Simulation summary

Compound & Symmetry & Method & Specific heat capacity at 300 K [J/g·K] \\
\hline
Cu$_2$BeGeS$_4$ & I$\bar{4}$2m, No. 121 & r2SCAN meta-GGA & 0.519 \\
gamma-GaSe & R3m & r2SCAN+rVV10 & 0.317 \\